{"compound": "Sc3Ru2RhGa3", "space_group": "P-62m", "method": "r²SCAN", "modulus of elasticity in shear [GPa]": 31.4, "Young's modulus [GPa]": 87.5, "ν": 0.39, "density [g/cm^3]": 7.25, "K [GPa]": 131, "universal anisotropy index (5G_V/GR + KV/KR − 6)": 1.7}
{"compound": "W5Mo", "space_group": "Cmmm", "method": "r²SCAN", "modulus of elasticity in shear [GPa]": 156, "Young's modulus [GPa]": 401, "ν": 0.29, "density [g/cm^3]": 17.7, "K [GPa]": 312, "universal anisotropy index (5G_V/GR + KV/KR − 6)": 0.05}
{"compound": "Pd6In2As", "space_group": "P-62m, no. 189", "method": "r²SCAN", "modulus of elasticity in shear [GPa]": 33.2, "Young's modulus [GPa]": 92.4, "ν": 0.39, "density [g/cm^3]": 10.6, "K [GPa]": 137, "universal anisotropy index (5G_V/GR + KV/KR − 6)": 1.9}
{"compound": "BaAl2Ge2", "space_group": "Pnma, no. 62", "method": "r2SCAN+rVV10", "modulus of elasticity in shear [GPa]": 40, "Young's modulus [GPa]": 97}
{"compound": "Ba3Al2HfO8", "space_group": "P-3m1, no. 164", "method": "r²SCAN", "modulus of elasticity in shear [GPa]": 61.9, "Young's modulus [GPa]": 157, "ν": 0.27, "density [g/cm^3]": 6.05, "K [GPa]": 112, "universal anisotropy index (5G_V/GR + KV/KR − 6)": 0.81}
{"compound": "CoNi5", "space_group": "P4/mmm, no. 123", "method": "r²SCAN", "modulus of elasticity in shear [GPa]": 107, "Young's modulus [GPa]": 276, "ν": 0.29, "density [g/cm^3]": 9.26, "K [GPa]": 223, "universal anisotropy index (5G_V/GR + KV/KR − 6)": 1.1}
{"compound": "NbVB", "space_group": "I4/mmm", "method": "r²SCAN", "modulus of elasticity in shear [GPa]": 138, "Young's modulus [GPa]": 349, "ν": 0.26, "density [g/cm^3]": 7.11, "K [GPa]": 243, "universal anisotropy index (5G_V/GR + KV/KR − 6)": 1.0}
{"compound": "Ti2Mn2Fe2GaAl", "space_group": "P-4m2", "method": "r²SCAN", "modulus of elasticity in shear [GPa]": 64.0, "Young's modulus [GPa]": 160, "ν": 0.25, "density [g/cm^3]": 6.27, "K [GPa]": 109, "universal anisotropy index (5G_V/GR + KV/KR − 6)": 1.4}
{"compound": "CoPd2F9", "space_group": "P-3, no. 147", "method": "r²SCAN", "modulus of elasticity in shear [GPa]": 31, "Young's modulus [GPa]": 74}
{"compound": "WOs5Al7", "space_group": "I4mm, no. 107", "method": "r²SCAN", "modulus of elasticity in shear [GPa]": 146, "Young's modulus [GPa]": 362}
{"compound": "HfSnAs2", "space_group": "P-6m2", "method": "r²SCAN", "modulus of elasticity in shear [GPa]": 43.6, "Young's modulus [GPa]": 106, "ν": 0.22, "density [g/cm^3]": 8.03, "K [GPa]": 62.2, "universal anisotropy index (5G_V/GR + KV/KR − 6)": 0.01}
{"compound": "La3FeO6", "space_group": "Cmc21, no. 36", "method": "r2SCAN+U", "modulus of elasticity in shear [GPa]": 47, "Young's modulus [GPa]": 125}
{"compound": "C16H20CaO12P2", "space_group": "P-1, no. 2", "method": "r2SCAN+rVV10", "modulus of elasticity in shear [GPa]": 10.2, "Young's modulus [GPa]": 26.4, "ν": 0.29, "density [g/cm^3]": 1.73, "K [GPa]": 17.3, "universal anisotropy index (5G_V/GR + KV/KR − 6)": 2.2}
{"compound": "Th2IrS", "space_group": "I41/amd, no. 141", "method": "r²SCAN", "modulus of elasticity in shear [GPa]": 42.5, "Young's modulus [GPa]": 112}
{"compound": "Ag2MnSbSe4", "space_group": "Pmn21, no. 31", "method": "r2SCAN+rVV10", "modulus of elasticity in shear [GPa]": 6.2, "Young's modulus [GPa]": 17.8, "ν": 0.43, "density [g/cm^3]": 5.45, "K [GPa]": 42.7, "universal anisotropy index (5G_V/GR + KV/KR − 6)": 1.1}
{"compound": "C20H14ClN", "space_group": "P-1, no. 2", "method": "r2SCAN+rVV10", "modulus of elasticity in shear [GPa]": 3.8, "Young's modulus [GPa]": 10.2, "ν": 0.33, "density [g/cm^3]": 1.40, "K [GPa]": 9.7, "universal anisotropy index (5G_V/GR + KV/KR − 6)": 5.9}
{"compound": "TiV4Mn5", "space_group": "P4/mmm", "method": "r²SCAN", "modulus of elasticity in shear [GPa]": 84.9, "Young's modulus [GPa]": 182, "ν": 0.07, "density [g/cm^3]": 6.64, "K [GPa]": 69.8, "universal anisotropy index (5G_V/GR + KV/KR − 6)": 0.10}
{"compound": "CrRh3Zn2", "space_group": "Cmmm, no. 65", "method": "r²SCAN", "modulus of elasticity in shear [GPa]": 89.1, "Young's modulus [GPa]": 233, "ν": 0.31, "density [g/cm^3]": 10.2, "K [GPa]": 201, "universal anisotropy index (5G_V/GR + KV/KR − 6)": 0.93}
{"compound": "Mg3Cu3Ga8", "space_group": "Immm, no. 71", "method": "r²SCAN", "modulus of elasticity in shear [GPa]": 36.6, "Young's modulus [GPa]": 95.1, "ν": 0.30, "density [g/cm^3]": 5.98, "K [GPa]": 78.1, "universal anisotropy index (5G_V/GR + KV/KR − 6)": 0.46}
{"compound": "Hf2CoGe2", "space_group": "C2/m, no. 12", "method": "r²SCAN", "modulus of elasticity in shear [GPa]": 74.0, "ν": 0.30, "density [g/cm^3]": 11.4, "K [GPa]": 156, "bulk-to-shear modulus ratio": 2.13}
{"compound": "Y2SiO4Se", "space_group": "Pbcm", "method": "r²SCAN", "modulus of elasticity in shear [GPa]": 66.3, "Young's modulus [GPa]": 167, "ν": 0.26, "density [g/cm^3]": 5.14, "K [GPa]": 117, "universal anisotropy index (5G_V/GR + KV/KR − 6)": 0.10, "measured": "density = 5.187 g/cm³ (orthorhombic, calculated from X-ray cell)"}
{"compound": "Mg2Pd4InSb", "space_group": "R-3m, no. 166", "method": "r²SCAN", "modulus of elasticity in shear [GPa]": 33.7, "Young's modulus [GPa]": 92.6, "ν": 0.37, "density [g/cm^3]": 8.79, "K [GPa]": 121, "universal anisotropy index (5G_V/GR + KV/KR − 6)": 3.5}
{"compound": "SrZnSnSe4", "space_group": "Ama2, no. 40", "method": "r2SCAN+rVV10", "modulus of elasticity in shear [GPa]": 19.9, "Young's modulus [GPa]": 50.5, "ν": 0.27, "density [g/cm^3]": 4.99, "K [GPa]": 36.2, "universal anisotropy index (5G_V/GR + KV/KR − 6)": 0.41, "measured": "SrZnSnSe4 (orthorhombic): density = 5.009 g/cm³ (X-ray density)"}
{"compound": "Ca2Rh4GeP3", "space_group": "P-4m2, no. 115", "method": "r²SCAN", "modulus of elasticity in shear [GPa]": 54.9, "Young's modulus [GPa]": 146, "ν": 0.33, "density [g/cm^3]": 6.68, "K [GPa]": 146, "universal anisotropy index (5G_V/GR + KV/KR − 6)": 0.13}